compound & symmetry & theory & result \\
\hline
IrNi & P4/mmm, tetragonal & GGA-PBEsol & volume of the unit cell 24.56 Å³; number of formula units Z 1; volume per atom 12.28 Å³ \\
Ag2NiPd3V6 & C2/m, monoclinic & r²SCAN & volume of the unit cell (24 atoms) 334.1 Å³ \\